{"compound": "hexagonal close-packed ruthenium metal (Ru)", "system": "under 4.5 GPa pressure", "method": "GGA-PBEsol", "lowest optical-branch frequency at the BZ center (negative for an imaginary mode) [cm-1]": 200.0, "mean coefficient of linear thermal expansion at T = 300 K [×10⁻⁶ K⁻¹]": 5.373, "α_⊥c(300 K) [×10⁻⁶ K⁻¹]": 4.822, "CTE ∥ c at 300 K [×10⁻⁶ K⁻¹]": 6.473, "overall Grueneisen parameter (T = 300 K)": 2.019, "heat capacity C_p at 300 K [J/(mol K)]": 23.64, "expt.": "Ru (P63/mmc) at ambient pressure: linear thermal expansion coefficient = 6.7 10⁻⁶/K (polycrystal, 273 to 373 K), linear thermal expansion coefficient = 8.6 10⁻⁶/K (along c, 293 K), heat capacity = 24.2 J/(mol K) (298 K); Ru (hcp, P63/mmc) at ambient pressure: linear thermal expansion coefficient = 6.7 10⁻⁶/K (in the basal plane, 300 K)"}
{"compound": "rock-salt sodium bromide (NaBr)", "space_group": "Fm3̄m, cubic", "system": "under 2 GPa pressure", "method": "GGA-PBEsol", "mean coefficient of linear thermal expansion at T = 300 K [×10⁻⁶ K⁻¹]": 26.84, "overall Grueneisen parameter (T = 300 K)": 1.515, "heat capacity C_p at 300 K [J/(mol K)]": 49.90, "absolute entropy at 298.15 K [J/(mol K)]": 79.90, "expt.": "NaBr (Fm-3m) at ambient pressure: Grüneisen parameter = 1.72, heat capacity = 12.5 cal/(mol K) (298 K), standard entropy = 86.82 J/(mol K) (single crystal, 298.15 K, low-temperature calorimetry); NaBr (NaCl type, Fm-3m) at ambient pressure: linear thermal expansion coefficient = 43 10⁻⁶/K"}
{"compound": "Ru₂IrNi", "space_group": "P6̄m2, hexagonal", "method": "GGA-PBEsol", "lowest optical-branch frequency at the BZ center (negative for an imaginary mode) [cm-1]": 128.9, "mean coefficient of linear thermal expansion at T = 300 K [×10⁻⁶ K⁻¹]": 6.877, "α_⊥c(300 K) [×10⁻⁶ K⁻¹]": 6.276, "CTE ∥ c at 300 K [×10⁻⁶ K⁻¹]": 8.078, "overall Grueneisen parameter (T = 300 K)": 2.153, "heat capacity C_p at 300 K [J/(mol K)]": 97.44}
{"compound": "LuTi3H8", "space_group": "Pm-3m", "method": "GGA-PBEsol", "mean coefficient of linear thermal expansion at T = 300 K [×10⁻⁶ K⁻¹]": 5.441, "overall Grueneisen parameter (T = 300 K)": 1.038, "heat capacity C_p at 300 K [J/(mol K)]": 117.38, "absolute entropy at 298.15 K [J/(mol K)]": 126.2}
{"compound": "Li₂AuGe", "space_group": "F4̄3m, cubic", "method": "GGA-PBEsol", "lowest optical-branch frequency at the BZ center (negative for an imaginary mode) [cm-1]": 128.3, "mean coefficient of linear thermal expansion at T = 300 K [×10⁻⁶ K⁻¹]": 21.65, "overall Grueneisen parameter (T = 300 K)": 1.820, "heat capacity C_p at 300 K [J/(mol K)]": 92.92, "absolute entropy at 298.15 K [J/(mol K)]": 125.00}
{"compound": "MnFeCo", "space_group": "Pnma, orthorhombic", "method": "PET-OMat, harmonic (on a structure that the potential relaxed and DFT didn't)", "upper-to-lower edge frequency ratio of the lowest phonon band gap (machine-learning potential, 1 if no gap)": 1, "zero-point vibrational energy (ZPVE) from a machine-learning interatomic potential [meV per atom]": 40.1, "vibrational entropy at 298 K by a learned potential [J/(mol K)]": 78.6, "harmonic vibrational heat capacity at T = 298 K using a machine-learning force field (MLFF) [J/(mol K)]": 68.1}
{"compound": "Na₂LiPS₄", "space_group": "I4̄2m, tetragonal", "method": "a learned potential, harmonic, on a structure that the potential relaxed and DFT didn't", "upper-to-lower edge frequency ratio of the lowest phonon band gap (machine-learning potential, 1 if no gap)": 1.09, "zero-point vibrational energy (ZPVE) from a machine-learning interatomic potential [meV per atom]": 44.6, "vibrational entropy at 298 K by a learned potential [J/(mol K)]": 229.6}
{"compound": "Yb₂O₂(CN₂)", "space_group": "P3̄m1, trigonal", "method": "PBEsol, harmonic", "PBEsol vibrational entropy S_vib at 298 K [J/(mol K)]": 150.5, "PBEsol-calculated frequency of the lowest-lying cell-doubling phonon (negative for an unstable mode) [cm-1]": 15, "GGA-PBEsol frequency of the top Gamma-point phonon excluding the LO shift [cm-1]": 2033, "⟨ω_ph⟩ from PBEsol [cm-1]": 424, "zero-point vibrational energy calculated with PBEsol [meV per atom]": 78.9, "top-to-bottom frequency ratio of the lowest-lying gap in the PBEsol phonon spectrum (1 when there is no gap)": 1.05}
{"compound": "Zr₂B₂S", "space_group": "P6₃/mmc, hexagonal", "method": "PBEsol, harmonic", "top-to-bottom frequency ratio of the lowest-lying gap in the PBEsol phonon spectrum (1 when there is no gap)": 1.09, "zero-point vibrational energy calculated with PBEsol [meV per atom]": 70.3, "PBEsol vibrational entropy S_vib at 298 K [J/(mol K)]": 82.5}
{"compound": "NiAs-type titanium arsenide (TiAs)", "method": "PET-OMAD-S (machine-learned potential)", "absolute entropy at 298.15 K [J/(mol K)]": 57.58}
{"compound": "Na2ZnGaH2", "space_group": "R3m", "method": "PBEsol, harmonic", "top-to-bottom frequency ratio of the lowest-lying gap in the PBEsol phonon spectrum (1 when there is no gap)": 1.11, "zero-point vibrational energy calculated with PBEsol [meV per atom]": 65.3, "PBEsol vibrational entropy S_vib at 298 K [J/(mol K)]": 162.6}
{"compound": "LiH₃SeO₅", "space_group": "P1, triclinic", "method": "a learned potential, harmonic, at constant volume, on a structure that the potential relaxed and DFT didn't", "harmonic vibrational heat capacity at T = 298 K using a machine-learning force field (MLFF) [J/(mol K)]": 138}